Calculated properties

Q: What does r²SCAN give for triclinic SrRuO₄Cl in P1̄?
A: The convex hull distance ΔE_hull is 84 meV per atom, the cohesive energy per atom is 4.57 eV/atom and the ρ is 3.60 g/cc.

Q: What does r²SCAN give for CaLuO(BO3) in Pnma?
A: The convex hull distance ΔE_hull is 0.0 meV per atom, the cohesive energy per atom is 6.80 eV/atom and the ρ is 5.57 g/cc.

Task: estimate the r2SCAN+U+rVV10 result for Mn2ZrF8·6H2O in C2/c.
Answer: convex hull distance ΔE_hull 0.0 meV per atom and ρ 2.93 g/cc

Q: What does r²SCAN give for tetragonal LiLuF₄ in I4₁/a?
A: The convex hull distance ΔE_hull is 0.0 meV per atom, the cohesive energy per atom is 5.58 eV/atom and the ρ is 6.24 g/cc.
In the lab, LiLuF4 (I41/a) shows a density of 6.186 g/cm³ (scheelite, 300 K).